DFT results

CaAsP [C2]
functional: r2SCAN
remark: signs depend on the cell's orientation
d22 coefficient for second-harmonic generation: 108 pm/V
d16 coefficient for second-harmonic generation: 42.9 pm/V
d14 coefficient for second-harmonic generation: -17.5 pm/V
d23 coefficient for second-harmonic generation: -2.89 pm/V

InGaN2 [Pmc2_1]
functional: r²SCAN with spin–orbit coupling
remark: The undoped crystal's own electrons and holes change the coefficient by 10 μV/K or more up to 10¹⁸ per cm³ at 900 K, and the second set's often at heavier doping and lower temperature too. Those values hang on the gap, and on giving electrons and holes the same relaxation time. r2SCAN usually makes a gap too narrow. HSE06 gives these bands a gap of 1.60 eV
intrinsic conductivity normalised by the relaxation time τ at 600 K: 0.0012 ×10¹⁸ per Ω m s
intrinsic conductivity normalised by the relaxation time τ at 900 K: 0.037 ×10¹⁸ per Ω m s

inverse trirutile Cr2WO6 [P42/mnm], at 300 K
functional: r²SCAN+U
lattice thermal conductivity along the a axis within a single 100 nm grain: 12 W m⁻¹ K⁻¹
single-grain lattice thermal conductivity κ_l (b axis, 100 nm grain): 12 W m⁻¹ K⁻¹
lattice contribution to the thermal conductivity along c within one grain of size 100 nm: 12 W m⁻¹ K⁻¹

Mg2RhIr [Fm-3m]
functional: r2SCAN
Rh 4d partial density of states at the Fermi level per eV per Rh atom: 0.79
Ir 5d partial density of states at the Fermi level per eV per Ir atom: 0.80